DFT results

| compound | space group | theory | result |
|---|---|---|---|
| NaDyS₂ | R3̄m | DFT (r2SCAN) | phonon free energy at 50 K 33 meV atom⁻¹; phonon free energy at 100 K 29 meV atom⁻¹; phonon free energy at 200 K 12 meV atom⁻¹; phonon free energy at 298 K -16 meV atom⁻¹; phonon free energy at 600 K -145 meV atom⁻¹; phonon free energy at 1000 K -376 meV atom⁻¹ |
| Tl2CdGeTe4 | I-42m | r2SCAN+rVV10 | phonon free energy at 50 K 13 meV atom⁻¹; phonon free energy at 200 K -35 meV atom⁻¹; phonon free energy at 298 K -83 meV atom⁻¹; phonon free energy at 600 K -277 meV atom⁻¹; phonon free energy at 1000 K -595 meV atom⁻¹ |
| YAl₂N₃ | Cmc2₁ | DFT (r2SCAN) | phonon free energy at 50 K 84 meV atom⁻¹; phonon free energy at 100 K 83 meV atom⁻¹; phonon free energy at 200 K 77 meV atom⁻¹; phonon free energy at 298 K 65 meV atom⁻¹; phonon free energy at 600 K -3 meV atom⁻¹; phonon free energy at 1000 K -147 meV atom⁻¹ |
| inverse trirutile Cr₂MoO₆ | - | r2SCAN+U | phonon free energy at 50 K 76 meV atom⁻¹; phonon free energy at 100 K 76 meV atom⁻¹; phonon free energy at 200 K 70 meV atom⁻¹; phonon free energy at 298 K 58 meV atom⁻¹; phonon free energy at 600 K -13 meV atom⁻¹; phonon free energy at 1000 K -162 meV atom⁻¹ |
| NiV(BO₃)₂ | P1̄ | r2SCAN+U | phonon free energy at 50 K 102 meV atom⁻¹; phonon free energy at 100 K 101 meV atom⁻¹; phonon free energy at 200 K 97 meV atom⁻¹; phonon free energy at 298 K 86 meV atom⁻¹; phonon free energy at 600 K 26 meV atom⁻¹; phonon free energy at 1000 K -104 meV atom⁻¹ |
| Nb₃Ga₂ | P4/mbm | DFT (r2SCAN) | phonon free energy at 50 K 36 meV atom⁻¹; phonon free energy at 100 K 34 meV atom⁻¹; phonon free energy at 200 K 19 meV atom⁻¹; phonon free energy at 298 K -7 meV atom⁻¹; phonon free energy at 600 K -126 meV atom⁻¹; phonon free energy at 1000 K -344 meV atom⁻¹ |
| Y₂BiIrO₈ | Cmmm | DFT (r2SCAN) | phonon free energy at 50 K 62 meV atom⁻¹; phonon free energy at 100 K 60 meV atom⁻¹; phonon free energy at 200 K 50 meV atom⁻¹; phonon free energy at 298 K 32 meV atom⁻¹; phonon free energy at 600 K -59 meV atom⁻¹; phonon free energy at 1000 K -237 meV atom⁻¹ |
| TaMo₂O₈ | Cm | r2SCAN+U | phonon free energy at 50 K 71 meV atom⁻¹; phonon free energy at 100 K 69 meV atom⁻¹; phonon free energy at 200 K 58 meV atom⁻¹; phonon free energy at 298 K 39 meV atom⁻¹; phonon free energy at 600 K -53 meV atom⁻¹; phonon free energy at 1000 K -229 meV atom⁻¹ |
| trihafnium tetranitride (Hf₃N₄) | C2/m | DFT (r2SCAN) | phonon free energy at 50 K 67 meV atom⁻¹; phonon free energy at 100 K 66 meV atom⁻¹; phonon free energy at 200 K 56 meV atom⁻¹; phonon free energy at 298 K 38 meV atom⁻¹; phonon free energy at 600 K -50 meV atom⁻¹; phonon free energy at 1000 K -222 meV atom⁻¹ |
| Na₃BiMg₂O₆ | C2/m | DFT (r2SCAN) | phonon free energy at 50 K 60 meV atom⁻¹; phonon free energy at 100 K 59 meV atom⁻¹; phonon free energy at 200 K 51 meV atom⁻¹; phonon free energy at 298 K 35 meV atom⁻¹; phonon free energy at 600 K -50 meV atom⁻¹; phonon free energy at 1000 K -221 meV atom⁻¹ |
| colquiriite-type LiCaCrF₆ | - | r2SCAN+U | phonon free energy at 50 K 56 meV atom⁻¹; phonon free energy at 100 K 55 meV atom⁻¹; phonon free energy at 200 K 45 meV atom⁻¹; phonon free energy at 298 K 27 meV atom⁻¹; phonon free energy at 600 K -67 meV atom⁻¹; phonon free energy at 1000 K -249 meV atom⁻¹ |
| BaSrMgSe₃ | Pnma | r2SCAN+rVV10 | phonon free energy at 50 K 25 meV atom⁻¹; phonon free energy at 100 K 19 meV atom⁻¹; phonon free energy at 200 K -5 meV atom⁻¹; phonon free energy at 298 K -41 meV atom⁻¹; phonon free energy at 600 K -194 meV atom⁻¹; phonon free energy at 1000 K -456 meV atom⁻¹ |
| MgAgSb | F-43m | r2SCAN+rVV10 | phonon free energy at 50 K 23 meV atom⁻¹; phonon free energy at 100 K 17 meV atom⁻¹; phonon free energy at 200 K -8 meV atom⁻¹; phonon free energy at 298 K -44 meV atom⁻¹; phonon free energy at 600 K -200 meV atom⁻¹; phonon free energy at 1000 K -466 meV atom⁻¹ |
| monocalcium ferrite (CaFe₂O₄) | Cmcm | r2SCAN+U | phonon free energy at 50 K 63 meV atom⁻¹; phonon free energy at 100 K 62 meV atom⁻¹; phonon free energy at 200 K 54 meV atom⁻¹; phonon free energy at 298 K 39 meV atom⁻¹; phonon free energy at 600 K -45 meV atom⁻¹; phonon free energy at 1000 K -212 meV atom⁻¹ |
| aluminum orthoniobate (AlNbO₄) | I4₁md | DFT (r2SCAN) | phonon free energy at 50 K 77 meV atom⁻¹; phonon free energy at 100 K 76 meV atom⁻¹; phonon free energy at 200 K 70 meV atom⁻¹; phonon free energy at 298 K 58 meV atom⁻¹; phonon free energy at 600 K -15 meV atom⁻¹; phonon free energy at 1000 K -165 meV atom⁻¹ |
| Cu2Sc2Ge4O13 | P21/m | DFT (r2SCAN) | phonon free energy at 50 K 74 meV atom⁻¹; phonon free energy at 100 K 72 meV atom⁻¹; phonon free energy at 200 K 63 meV atom⁻¹; phonon free energy at 298 K 47 meV atom⁻¹; phonon free energy at 600 K -36 meV atom⁻¹; phonon free energy at 1000 K -200 meV atom⁻¹ |